DFT (r2SCAN) gives Fr$_2$Cu$_2$F$_7$ in C2/m a magnetic moment of 1.00 μB per formula unit.